First-principles data

Rb5InPb8 (R-3m, rhombohedral) by r2SCAN with spin–orbit coupling (remark: The undoped crystal's own electrons and holes change the coefficient by 10 μV/K or more up to 10¹⁹ per cm³ at 600 K and up to 10²⁰ at 900 K, and the second set's often at heavier doping and lower temperature too. Those values hang on the gap, and on giving electrons and holes the same relaxation time. r2SCAN usually makes a gap too narrow. HSE06 gives these bands a gap of 0.50 eV) → ratio of a-axis electrical conductivity to relaxation time at 300 K without doping 0.0040 ×10¹⁸ per Ω m s, ratio of a-axis electrical conductivity to relaxation time at 600 K without doping 0.49 ×10¹⁸ per Ω m s, ratio of a-axis electrical conductivity to relaxation time at 900 K without doping 2.9 ×10¹⁸ per Ω m s, intrinsic c-axis conductivity per unit relaxation time (σc/τ) at T = 300 K 0.00013 ×10¹⁸ per Ω m s, intrinsic c-axis conductivity per unit relaxation time (σc/τ) at T = 600 K 0.012 ×10¹⁸ per Ω m s, intrinsic c-axis conductivity per unit relaxation time (σc/τ) at T = 900 K 0.082 ×10¹⁸ per Ω m s
Fe8Al2Si (C2/m, monoclinic) by r2SCAN → ⟨V_Bader⟩(Fe) 12.8 Å^3, ⟨V_Bader⟩(Al) 7.8 Å^3, ⟨V_Bader⟩(Si) 14.0 Å^3